SevenNet-l3i5 (machine-learned potential) predicts that V8O15 in P-1 has a volume of the conventional unit cell of 487.3 Å³, a number of formula units Z of 2 and a volume per atom of 10.59 Å³.

r2SCAN meta-GGA predicts that Al2O3 in Cmc21 has a volume of the conventional unit cell (20 atoms) of 262.8 Å³.

r2SCANh predicts that Ba2LaBiO6 in C2/m has a volume of the conventional unit cell of 338.0 Å³ and a number of atoms in the cell of 20.

r2SCAN+rVV10 predicts that ZnGaSi₂P₄ in #166 has a volume of the conventional unit cell (hexagonal axes) of 377.3 Å³ and a number of formula units Z of 3.

GGA-PBEsol gives Hf₃SnO₈ in #215 a volume of the conventional unit cell (12 atoms) of 130.3 Å³.

mBEEF gives Au₂HgSiSe₂Te₂ in #42 a volume of the conventional unit cell (32 atoms) of 892.7 Å³.

r2SCAN+rVV10 gives Rb₄Cu₄Br₁₁ in #123 a volume of the conventional unit cell (19 atoms) of 532.0 Å³.

r2SCAN meta-GGA gives ScMgPd₂Al₂ in #164 a volume of the conventional unit cell (Z = 1) of 100.8 Å³.